With r2SCAN+D4, we obtain for SbAs₃O₂S₃ (space group No. 11) a unit-cell volume (Z = 2) of 416.2 Å³.
With PET-MAD-S 1.6 (machine-learned potential), we obtain for GaScN₂ (space group No. 8) a unit-cell volume of 199.3 Å³ and a number of formula units Z of 4.
Calculations on BaBSiH (space group No. 156) with PET-OMat-S (machine-learned potential) yield a unit-cell volume (Z = 1) of 65.08 Å³.
Calculations on Al₄ZrHf₃N₈ (space group No. 164) with GGA-PBE yield a unit-cell volume of 167.3 Å³ and a number of formula units Z of 1.
With r2SCAN+rVV10, we obtain for Ba12In3O4 (space group Im-3) a unit-cell volume of 1317 Å³, a number of atoms in the cell of 38 and a volume per atom of 34.66 Å³.
Calculations on Sn₄AuCu₃Mg₄ (space group No. 215) with PET-MAD-S 1.6 (machine-learned potential) yield a unit-cell volume of 244.3 Å³ and a number of atoms in the cell of 12.
Calculations on Na₂KCsS₂ (space group No. 99) with MS0 yield a unit-cell volume (6 atoms) of 169.6 Å³.
Calculations on ReNb₂WS₈ (space group No. 187) with GFN1-xTB (tight binding) yield a unit-cell volume (Z = 1) of 199.8 Å³.
With PET-OMat-S (machine-learned potential), we obtain for Ga₃BP₃Sb (space group No. 156) a unit-cell volume (Z = 1) of 161.6 Å³ and a volume per atom of 20.20 Å³.
With GGA-PBEsol, we obtain for DyGdC₄ (space group No. 65) a unit-cell volume of 163.8 Å³ and a number of formula units Z of 2.
With r²SCAN, we obtain for BeSO₄ (beryllium sulphate) (space group No. 216) a unit-cell volume of 354.0 Å³ and a number of formula units Z of 4.
With r²SCAN, we obtain for ordered Sr₀.₂Ca₀.₈O (space group No. 87) a unit-cell volume of 289.6 Å³ and a number of atoms in the cell of 20.